Calculated properties

HfMoZr₄N₆ (hafnium molybdenum zirconium nitride) (space group Pm, monoclinic), uniaxial strain ε = +2.4% along [001] | DFT-r2SCAN | lattice constant a: 5.512 Å | lattice constant b: 3.194 Å | lattice constant c: 8.020 Å | density: 8.507 g/cm³ | mean distance to the nearest neighbour: 2.240 Å | shortest distance from Zr to its first shell of neighbours: 2.242 Å
Hf₄S₃Se₃Te₂ (space group P3m1, trigonal) | r2SCAN+rVV10 | lattice constant a: 3.754 Å | lattice constant c: 25.30 Å | density: 7.004 g/cm³ | mean distance to the nearest neighbour: 2.640 Å
TiCoAgCu intermetallic (space group P4mm, tetragonal) | DFT-r2SCAN | lattice constant a: 3.025 Å | lattice constant c: 6.023 Å | density: 8.383 g/cm³ | mean distance to the nearest neighbour: 2.530 Å | shortest distance from Ti to its first shell of neighbours: 2.417 Å | longest distance from Ti to its first shell of neighbours: 3.130 Å
chalcopyrite silver gallium selenide | vdW-DF3-opt2 | lattice constant a: 5.987 Å | lattice constant c: 11.169 Å; vs experimental value: a = 5.98, c = 10.88 Å (chalcopyrite, 298 K)
Ruddlesden-Popper Ba₂O₄Zr, Zn-on-Zr substitution, 1 out of 5 | DFT-r2SCAN | lattice constant a: 4.167 Å | lattice constant c: 13.45 Å | mean distance from the doped site to its 6 nearest neighbours: 2.090 Å | change in volume per atom: -1.565 %
TlGaF₆ (thallium gallium fluoride) (space group R-3, rhombohedral) | DFT-r2SCAN | lattice constant a: 5.088 Å | lattice constant c: 14.20 Å | density: 6.073 g/cm³
Lu2AlNbO7 (space group Cm), +0.8% biaxial strain in the (001) plane | DFT-r2SCAN | lattice constant a: 6.720 Å | lattice constant b: 9.243 Å | lattice constant c: 5.156 Å | density: 6.149 g/cm³ | mean distance to the nearest neighbour: 1.881 Å | shortest distance from Al to its first shell of neighbours: 1.779 Å
NaCaB₅O₆(OH)₆·5H₂O (space group P-1, triclinic) | BLYP | lattice constant a: 6.812 Å | lattice constant b: 9.009 Å | lattice constant c: 13.159 Å | cell angle α: 105.06 degrees | cell angle β: 90.12 degrees | cell angle γ: 109.84 degrees